First-principles data

We ran r2SCAN on Y5Co5Ga (Cmcm) and found that its maximum ρλ over the transport axes is 94.2 ×10⁻¹⁶ Ω m².

We ran r2SCAN on SrNi3As2 (C2/m) and found that its maximum ρλ over the transport axes is 27.7 ×10⁻¹⁶ Ω m².

When CoRh3 (Imm2) is calculated with r2SCAN, the maximum ρλ over the transport axes is 8.81 ×10⁻¹⁶ Ω m² and the spin polarisation of the current is -14 %.

We ran r2SCAN on Sc6FeCu5 (Immm) and found that its maximum ρλ over the transport axes is 15.9 ×10⁻¹⁶ Ω m².

When Ta2Ru5Ge (Pbam) is calculated with r2SCAN, the maximum ρλ over the transport axes is 30.8 ×10⁻¹⁶ Ω m².

We ran r2SCAN+rVV10 on BaInGe2Se6 (C2/c) and found that its maximum ρλ over the transport axes is 128 ×10⁻¹⁶ Ω m².

We ran r2SCAN on GdZnAl (P63/mmc) and found that its maximum ρλ over the transport axes is 22.0 ×10⁻¹⁶ Ω m² and its spin polarisation of the current is -12 %.

When Ag8Zn3In2 (P2/m) is calculated with r2SCAN, the maximum ρλ over the transport axes is 14.8 ×10⁻¹⁶ Ω m².

We ran r2SCAN on NiRh3In4 (I4/mmm) and found that its maximum ρλ over the transport axes is 22.1 ×10⁻¹⁶ Ω m².

When PdPtAuAl (P4mm) is calculated with r2SCAN, the maximum ρλ over the transport axes is 12.1 ×10⁻¹⁶ Ω m².

We ran r2SCAN on La5Rh2Au5 (C2/m) and found that its maximum ρλ over the transport axes is 33.2 ×10⁻¹⁶ Ω m².

When CaY2Pt9 (R-3m) is calculated with r2SCAN, the maximum ρλ over the transport axes is 20.0 ×10⁻¹⁶ Ω m².

When Ca2CoAl4Ge2 (I4/mmm) is calculated with r2SCAN, the maximum ρλ over the transport axes is 80.0 ×10⁻¹⁶ Ω m².

When Ca2NiAsN (P4/mmm) is calculated with r2SCAN, the maximum ρλ over the transport axes is 87.2 ×10⁻¹⁶ Ω m² and the spin polarisation of the current is -2 %.

When CoPd4Au (Pmmm) is calculated with r2SCAN, the maximum ρλ over the transport axes is 15.4 ×10⁻¹⁶ Ω m² and the spin polarisation of the current is 32 %.

We ran r2SCAN on Ti5GaAl4 (P4/mmm) and found that its maximum ρλ over the transport axes is 14.1 ×10⁻¹⁶ Ω m².

We ran r2SCAN on SrRuSn2 (P2_1/m) and found that its maximum ρλ over the transport axes is 31.4 ×10⁻¹⁶ Ω m².

We ran r2SCAN on LaPd5As2 (Immm) and found that its maximum ρλ over the transport axes is 23.5 ×10⁻¹⁶ Ω m².

We ran r2SCAN on Cu6ZnAl5 (Immm) and found that its maximum ρλ over the transport axes is 13.6 ×10⁻¹⁶ Ω m².

When ZrPtSn (P6_3mc) is calculated with r2SCAN, the maximum ρλ over the transport axes is 134 ×10⁻¹⁶ Ω m².

When ScAgSn (P-62m) is calculated with r2SCAN, the maximum ρλ over the transport axes is 91.4 ×10⁻¹⁶ Ω m².

We ran r2SCAN on BaRh2Zn (R3m) and found that its maximum ρλ over the transport axes is 106 ×10⁻¹⁶ Ω m² and its spin polarisation of the current is 27 %.

We ran r2SCAN on YScHf2P4 (P2/m) and found that its maximum ρλ over the transport axes is 15.4 ×10⁻¹⁶ Ω m².

When Ti2Ta2Nb3 (C2/m) is calculated with r2SCAN, the maximum ρλ over the transport axes is 9.58 ×10⁻¹⁶ Ω m².